Compound; Symmetry; Functional; Result
MgCr2VO6; R3; PBE; conventional cell volume (hexagonal axes, 30 atoms) 297.0 Å³
Zr2Si3C2Ge3; R3m, rhombohedral; PBEsol; "cell volume V (hexagonal axes) 526.2 Å³; number of atoms in the cell 30"